First-principles data

We ran r2SCAN shifted to the HSE06 gap on TlCu3Se2 in C2/m and found that its calculated blueshift of the absorption onset from the bandgap is 0.33 eV, its photon energy hν at the 10 per micron onset of direct absorption is 1.55 eV, its direct absorption coefficient at 589 nm is 21 per μm and its photovoltaic efficiency limit of a 0.5 μm film from direct optical transitions is 20.0 %.